First-principles data

Task: estimate the r2SCAN+rVV10 result for Ba6 Ir1 N1 [C2/m, No. 12].
Answer: cell volume (Z = 2) 700.0 Å³

Q: What does PBEsol give for Ir2 La1 Sc1 Ti1 [I-4m2, No. 119]?
A: The cell volume V is 204.1 Å³ and the number of atoms in the cell is 10.

Task: estimate the rVV10 result for Hf1 Se6 Sn2 [R-3, No. 148].
Answer: conventional cell volume (hexagonal axes) 727.3 Å³ and number of atoms in the cell 27

Task: estimate the rev-vdW-DF2 result for LuHBrI [P-3m1].
Answer: unit cell volume 184.2 Å³ and number of atoms in the cell 8

Q: What does PBE give for Ga1 In1 O6 Y2 [P-6m2, No. 187]?
A: The cell volume is 136.5 Å³, the number of formula units Z is 1 and the volume per atom is 13.65 Å³.

Task: estimate the r2SCAN result for Au2 In3 Sb1 [I-42d, No. 122].
Answer: unit cell volume 584.9 Å³, number of atoms in the cell 24 and volume per atom 24.37 Å³

Q: What does PBEsol give for Ag2 Bi1 Br1 Cl5 Na1 [P1, No. 1]?
A: The conventional cell volume (Z = 1) is 259.4 Å³.

Q: What does r2SCAN give for MgMn5Rh6 [Immm]?
A: The conventional cell volume (Z = 2) is 337.2 Å³ and the volume per atom is 14.05 Å³.